First-principles data

FeClF2 (space group P42/mnm); DFT-r2SCAN; magnetic moment per formula unit 0.00 μB
Co1 K1 S2 (space group P4/nmm); DFT-PBE; magnetic moment 0.00 μB per formula unit
Ca1 Mg8 (space group I4/mmm); DFT-r2SCAN; M_tot per f.u. 0.00 μ_B
Bi1 In1 O3 (space group Pbam); DFT-r2SCAN; net moment per formula unit 0.00 μB
UNiSb (space group P63/mmc); DFT-HSE06 (remark: another spin order may be lower); net moment per formula unit 2.80 μB
Au3IrOF4 (space group P-1); r2SCAN+rVV10; magnetic moment 0.00 μB/formula unit
MnCuSb (space group P4/nmm); DFT-PBE; magnetic moment 0.00 μB per formula unit
Al3 Gd1 Rh2 (space group P6/mmm); DFT-r2SCAN; total spin moment 7.9 μB/formula unit
Nb1 Os4 Rh1 Sc4 (space group P4/m); DFT-r2SCAN; magnetic moment 0.00 μB/formula unit
Co1 Fe1 Si1 V1 (space group F-43m); DFT-r2SCAN; total magnetic moment 1.98 μB/formula unit
Al4 Mg1 Rh1 (space group Pmma); DFT-r2SCAN; magnetic moment 0.00 μB per formula unit
Co1 Ni6 Pd2 (space group C2/m); BEEF-vdW (remark: another spin order may be lower); magnetic moment per formula unit 6.41 μB
Hg1 Mg2 Se3 (space group Cc); DFT-r2SCAN; magnetic moment per formula unit 0.00 μB
Ge1 Mn2 O4 (space group I-42m); r2SCAN+U; total magnetic moment 0.00 μB per formula unit
Ti6IrGa (space group Pm-3); DFT-r2SCAN; magnetic moment 3.66 μB/formula unit
Hf1 Sb2 Ti2 Zr1 (space group I4mm); DFT-r2SCAN (remark: the magnetic order is undecided); total spin moment 0.00 μB/formula unit
Mn2 O6 Si1 Sn1 (space group Pna21); r2SCAN+U+rVV10; total magnetic moment 0.00 μB per formula unit
As2 S2 Te1 (space group C2/m); rev-vdW-DF2; net magnetic moment 0.00 μB per formula unit
Ni1 V1 (space group P4/mmm); DFT-r2SCAN; net moment per formula unit 0.00 μB
O44 S8 Th1 U6 (space group Fm-3); DFT-r2SCAN; total spin moment per formula unit 0.00 μB
Co2 Fe1 Ru1 S5 (space group P21); r2SCAN+rVV10; net moment 0.00 μB/formula unit
Cl1 In1 (space group P63/mmc); r2SCAN+rVV10; total magnetic moment per formula unit 0.00 μB
Mn2 S3 (space group R-3c); rSCAN (remark: not the ground state); magnetic moment per formula unit 8.0 μB
Cu4 Ge4 Pr3 (space group Immm); DFT-r2SCAN (remark: 4f moments left out); magnetic moment 0.00 μB/formula unit